Computed values

Ge4PbC3 in P3m1, trigonal, in the Ge4SnC3 lattice / r2SCAN / lowest optical phonon frequency at Γ (imaginary shown as negative): 54.14 1/cm
Ta2Li in P21/m, at 5 GPa / PBEsol / lowest optical phonon frequency at Γ (imaginary shown as negative): 56.04 1/cm
TiTa2Mo in Immm, orthorhombic / EAM (force field) / lowest optical phonon frequency at Γ (imaginary shown as negative): 99.66 1/cm
Cu2HgSnSe3Te in Cm, monoclinic, -0.5% biaxial strain parallel to (010) / PET-OMAD-S (machine-learned potential) / lowest optical phonon frequency at Γ (imaginary shown as negative): 31.68 1/cm
YCrSi in P4/nmm, tetragonal / PBEsol (remark: not the ground state; doubtful) / lowest optical phonon frequency at Γ (imaginary shown as negative): -71.34 1/cm
CaLaNi4As4 in P4/mmm, tetragonal / PBEsol / lowest optical phonon frequency at Γ (imaginary shown as negative): 33.74 1/cm
W3S8O in Cmmm, orthorhombic / vdW-DF-cx / lowest optical phonon frequency at Γ (imaginary shown as negative): -456.3 1/cm
In2AlAs3 in Imm2, orthorhombic / PBEsol / lowest optical phonon frequency at Γ (imaginary shown as negative): 52.42 1/cm / mean κ_lat (T = 300 K): 15.22 W/m·K / average lattice thermal conductivity of the isotopically pure crystal at 300 K: 15.23 W/m·K
Sc2ZrPdPt2 in C2/c, monoclinic, -1% biaxial strain parallel to (001) / r2SCAN / lowest optical phonon frequency at Γ (imaginary shown as negative): -54.69 1/cm
Pb3Sn2Se5 in R-3m, rhombohedral / PBEsol / lowest optical phonon frequency at Γ (imaginary shown as negative): 34.69 1/cm
KBiSe2 in R3m, at 3 GPa / PBEsol / lowest optical phonon frequency at Γ (imaginary shown as negative): 78.67 1/cm / average electronic part of the relative permittivity: 9.385 / zero-frequency electronic refractive index (directional average): 3.064
HfZrO4 (HZO) in P-4m2, tetragonal, at 5 GPa / r2SCAN / lowest optical phonon frequency at Γ (imaginary shown as negative): 110.3 1/cm / mean κ_lat (T = 300 K): 5.470 W/m·K / phonon thermal conductivity perpendicular to the c-axis at 300 K: 5.997 W/m·K / c-axis phonon thermal conductivity κph at T = 300 K: 4.415 W/m·K / average lattice thermal conductivity of the isotopically pure crystal at 300 K: 5.480 W/m·K